DFT results

[r2SCAN+rVV10] triclinic C14H26AuF6N10Ni2O4P (P-1, No. 2): nearest neighbours (Ni–N) = 2.01 Å
[r2SCAN+rVV10] triclinic C28H28CoN2O12 (P-1, No. 2): nearest neighbours (H–O) = 0.97 Å, nearest neighbours (H–C) = 1.08 Å, nearest neighbours (C–O) = 1.25 Å, nearest neighbours (N–C) = 1.34 Å, nearest neighbours (C–C) = 1.37 Å, nearest neighbours (Co–O) = 2.10 Å
[r2SCAN+rVV10] V2O5 (P21/c): nearest neighbours (V–O) = 1.58 Å
[r²SCAN] Ba3Zn2Sn7 (Cmmm): nearest neighbours (Zn–Sn) = 2.68 Å, nearest neighbours (Ba–Sn) = 3.47 Å
[r2SCAN+rVV10] orthorhombic ZrI2Cl (Amm2, No. 38): nearest neighbours (Zr–Cl) = 2.58 Å, nearest neighbours (Zr–I) = 2.87 Å
[r2SCAN+rVV10] orthorhombic Ba2ZnHfS5 (Cmc21, No. 36): nearest neighbours (Zn–S) = 2.25 Å, nearest neighbours (Hf–S) = 2.45 Å, nearest neighbours (Ba–S) = 3.04 Å
[r²SCAN] BiMgTaO5 (Pbca): nearest neighbours (Ta–O) = 1.89 Å, nearest neighbours (Mg–O) = 2.03 Å, nearest neighbours (Bi–O) = 2.14 Å
[r2SCAN+rVV10] triclinic C32H30N6O6V2 (P-1, No. 2): nearest neighbours (H–C) = 1.08 Å, nearest neighbours (C–O) = 1.33 Å, nearest neighbours (N–C) = 1.33 Å, nearest neighbours (C–C) = 1.38 Å, nearest neighbours (V–O) = 1.63 Å